First-principles data

MoN2F5 (space group Immm) by r2SCAN+U+rVV10 -> mean Bader effective charge QB of Mo 3.00 e, mean Bader effective charge QB of N 0.01 e, mean Bader effective charge QB of F -0.60 e
InScB₂N₄ (space group I4̄2m) by DFT-HSE06 -> calculated direct band gap 3.501 eV
Tb₂Te₄O₁₁ (space group C2/c) by DFT-r2SCAN -> mean Bader effective charge QB of Tb 2.29 e, mean Bader effective charge QB of Te 2.36 e, mean Bader effective charge QB of O -1.27 e
TiCu5Au4 (space group C2/m) by DFT-r2SCAN -> density of states within about 0.4 eV of the Fermi energy 0.372 states/eV per atom
orthorhombic antimony triselenide, Ge at the Sb position, site 4c at 0.36 0.25 0.96, in the growth that favours it most by r2SCAN+rVV10 with HSE06 band edges -> defect formation energy at the valence band maximum (q = +1) 0.21 eV, defect formation energy at the valence band maximum (q = 0) 0.73 eV, defect formation energy at the valence band maximum (q = -1) 1.02 eV
Rb₂NaUCl₆ (space group P2₁/c) by DFT-HSE06 -> calculated band-gap energy 3.16 eV
KMgSb (space group P4/nmm) by r2SCAN with spin–orbit coupling -> thermoelectric power of the undoped crystal at 900 K -408 μV K⁻¹
Rb₂MnBr₄ (space group I4/mmm) by r2SCAN+U+rVV10 -> occupation n_4p per Rb atom 6.0, VBM-referenced center of mass of the occupied Rb 4p partial DOS -9.53 eV, occupation n_3d per Mn atom 5.2, VBM-referenced center of mass of the occupied Mn 3d partial DOS -3.00 eV, occupation n_4p per Br atom 5.7, VBM-referenced center of mass of the occupied Br 4p partial DOS -1.48 eV